{"compound": "Mo₂TiZrC₄", "space_group": "C2/m", "method": "DFT-HSE06", "density of electronic states g(E) within roughly 0.2 eV on either side of the Fermi level [states/eV per atom]": 0.237}
{"compound": "TiMg₆O₈", "space_group": "Fm3̄m", "system": "Mg self-interstitial", "method": "r2SCAN with HSE06 band edges", "remark": "further charges may be stable", "emission FWHM at 300 K for hole capture in charge state +1 [eV]": 0.68}